1. KMgTlSb2 (I-4m2): HSEsol volume of the unit cell (Z = 2) 319.9 Å³
2. Zr2Zn3Ga (Fmmm, orthorhombic): DFT-r2SCAN volume of the unit cell (48 atoms) 817.9 Å³
3. Cd2SiAs4 (Pnma, orthorhombic): DFT-r2SCAN volume of the unit cell 678.2 Å³, number of atoms in the cell 28
4. MgHfAgZn (F-43m, cubic): revTPSS volume of the unit cell (16 atoms) 278.9 Å³
5. FePt3Ni3 (R3m, rhombohedral): DFT-r2SCAN volume of the unit cell (hexagonal axes, 21 atoms) 276.6 Å³, volume per atom 13.17 Å³
6. beta-Y2Si2O7: DFT-PBEsol volume of the unit cell (Z = 2) 285.6 Å³
7. BaMgTe2 (P4/mmm, tetragonal): PET-OMAD-S (machine-learned potential) volume of the unit cell 141.4 Å³, number of atoms in the cell 4
8. AsNO (I212121): BEEF-vdW volume of the unit cell 186.5 Å³, number of formula units Z 4
9. InAlAsSb (P3m1): DFT (LDA) volume of the unit cell 112.8 Å³, number of formula units Z 1
10. ZnP2H2 (C2, monoclinic): DFT-r2SCAN volume of the unit cell 622.0 Å³, number of atoms in the cell 40
11. RbNbO3 (P4mm, tetragonal): DFT-r2SCAN volume of the unit cell (Z = 1) 81.10 Å³, volume per atom 16.22 Å³
12. B2 ScRu (Pm-3m, cubic): AM05 volume of the unit cell 31.84 Å³, number of atoms in the cell 2
13. Ta3Au3Zn3Al2Ga (P-1): DFT-HSE06 volume of the unit cell 384.3 Å³, number of atoms in the cell 24
14. Ruddlesden–Popper Sr2LaMn2O7: r2SCAN+U volume of the unit cell (Z = 2) 300.5 Å³
15. cubic InP (F-43m, cubic): DFT-r2SCAN volume of the unit cell 206.1 Å³, number of atoms in the cell 8, volume per atom 25.76 Å³
16. W2AlB4 (Immm): DFT-r2SCAN volume of the unit cell (Z = 2) 132.4 Å³
17. V3Cr3Ge2 (R32, rhombohedral): DFT-PBEsol volume of the unit cell (hexagonal axes, 24 atoms) 293.3 Å³
18. manganosite (MnO): AM05 volume of the unit cell 83.36 Å³, number of atoms in the cell 8
19. K2LiCrF6 (P4/mmm, tetragonal): r2SCAN+U volume of the unit cell (Z = 1) 132.8 Å³
20. Zn2InNO2 (Cmc2_1, orthorhombic): DFT-PBEsol volume of the unit cell (Z = 4) 311.6 Å³
21. CdGa2S4 (Cccm, orthorhombic): DFT-PBEsol volume of the unit cell (Z = 4) 575.9 Å³
22. YAgS2 (P-42_1m, tetragonal): PET-MAD-S 1.6 (machine-learned potential) volume of the unit cell (8 atoms) 175.5 Å³
23. Ti3Pt4 (I4/mmm): HSE12s volume of the unit cell (Z = 2) 220.2 Å³
24. Hf3CdC (Cmcm, orthorhombic): DFT-r2SCAN volume of the unit cell 362.3 Å³, number of atoms in the cell 20, volume per atom 18.11 Å³
25. CBi (Fmmm, orthorhombic): r2SCAN+rVV10 volume of the unit cell 1177 Å³, number of formula units Z 24
26. ZnO (F-43m, cubic): rigid-ion Morse (force field) volume of the unit cell (Z = 4) 93.24 Å³
27. Rb7VAs4 (Pmn21): DFT-PBE volume of the unit cell (24 atoms) 894.2 Å³
28. Cd2OS (Pnma, orthorhombic): DFT-HSE06 volume of the unit cell 306.9 Å³, number of formula units Z 4
29. NbIr (P4/mmm, tetragonal): DFT-r2SCAN volume of the unit cell 31.68 Å³, number of atoms in the cell 2, volume per atom 15.84 Å³
30. Tl4PbTe3 (I4/mcm, tetragonal): r2SCAN+rVV10 volume of the unit cell (32 atoms) 1034 Å³, volume per atom 32.30 Å³
31. V4W4Sn (Imm2, orthorhombic): DFT-r2SCAN volume of the unit cell (18 atoms) 275.7 Å³, volume per atom 15.32 Å³
32. HfSSe (P3m1, trigonal): r2SCAN+D3(BJ) volume of the unit cell (3 atoms) 70.84 Å³, volume per atom 23.61 Å³